First-principles data

Formula	Symmetry	Theory	D(EF) [per eV per atom]
Au1 Ga4 La2 Rh3	P-4m2, no. 115	DFT (r2SCAN)	0.81
Sr2Pd4AuSn3	P-4m2	DFT (r2SCAN)	0.45